Computed values

Formula	Symmetry	Method	Remark	Total spin moment [μB per formula unit]
ScIn3S6	R3, rhombohedral	r²SCAN	-	0.00
Co2Cu	P-3m1, trigonal	PBEsol	other calculations of this phase find no net moment	3.09
Cs4CrTe4	I-42m, tetragonal	PBEsol	another spin order may be lower	2.00
defect chalcopyrite ZnIn2Se4	-	r²SCAN	-	0.00
NiRu(BO3)2	R-3	r²SCAN+U	-	0.00
CsBaBi2Ta3O12	R-3m, rhombohedral	r²SCAN	-	0.00
RbNbTeO6	P-4m2, tetragonal	r²SCAN+rVV10	-	0.00
Y2Co5B4	Fmmm	r²SCAN	-	0.49
CsPt2Bi2	I4/mmm	PBE	-	0.00
YHfGe2N5	P3m1, trigonal	r²SCAN	-	0.00
Y2PtSe2	R-3m	r²SCAN+rVV10	-	0.00
Hf3VS8	P2/m, monoclinic	LDA	another spin order may be lower	1.01